Computed values

compound & symmetry & theory & result \\
\hline
rock-salt ScN & Fm-3m & PET-OMat-S (machine-learned potential) & volume of the conventional unit cell (8 atoms) 92.23 Å³ \\
orthorhombic cadmium mercury telluride (Cd$_{3}$HgTe$_{4}$) & Pmm2, orthorhombic & PET-MAD-S 1.6 (machine-learned potential) & volume of the conventional unit cell 282.2 Å³; number of formula units Z 1 \\
tetragonal Ca-Ir-Zn-Sn compound Ca$_{2}$Ir$_{4}$ZnSn$_{3}$ & P$\bar{4}$m2, tetragonal & r²SCAN & volume of the conventional unit cell 205.6 Å³; number of atoms in the cell 10 \\
trigonal ordered Cd$_{0.5}$Mg$_{0.5}$Se$_{0.75}$Te$_{0.25}$ & P3m1, trigonal & PBEsol & volume of the conventional unit cell (8 atoms) 228.5 Å³ \\